DFT results

Ga4FeMgO8 (Cm) was studied in r2SCAN+U and HSE06, where its highest polar longitudinal frequency equals 720 cm-1.

NiS3O9 (Cc) was studied in r2SCAN+U and HSE06, where its highest polar longitudinal frequency equals 1380 cm-1.

MoO3 (molybdic anhydride) (Pna2_1) was studied in r²SCAN, where its highest polar longitudinal frequency equals 1029 cm-1.

Within r2SCAN and r2SCAN+rVV10, MgAg2P2S6 (C2/c) is found to have a highest polar longitudinal frequency of 585 cm-1.

SnGeO3 (R-3) was studied in r2SCAN and r2SCAN+rVV10, where its highest polar longitudinal frequency equals 730 cm-1.

Within r2SCAN+U and HSE06, nickelaustinite CaNiAsO5H is found to have a highest polar longitudinal frequency of 3528 cm-1.

Within r²SCAN, colquiriite lithium calcium aluminium fluoride is found to have a highest polar longitudinal frequency of 716 cm-1.

orthorhombic perovskite scandium chromite was studied in r2SCAN+U and HSE06, where its highest polar longitudinal frequency equals 798 cm-1.

Within r²SCAN, ZrSrGe2O7 (C2) is found to have a highest polar longitudinal frequency of 884 cm-1.

Within r2SCAN and HSE06, PtCaF5 (C2/c) is found to have a highest polar longitudinal frequency of 668 cm-1.

alpha-OsP4 (P21/c) was studied in r²SCAN, where its highest polar longitudinal frequency equals 523 cm-1.

Within r²SCAN, normal spinel magnesium thioindate is found to have a highest polar longitudinal frequency of 376 cm-1.

chromatite (calcium chromate(VI)) was studied in r²SCAN, where its highest polar longitudinal frequency equals 1025 cm-1.

Na10EuSn12 (I-43m) was studied in r2SCAN and PBEsol+U, where its highest polar longitudinal frequency equals 169 cm-1.

TiS2 (P63mc) was studied in r2SCAN and r2SCAN+rVV10, where its highest polar longitudinal frequency equals 397 cm-1.

NiSr4O6 (R-3c) was studied in r2SCAN+U, where its highest polar longitudinal frequency equals 552 cm-1.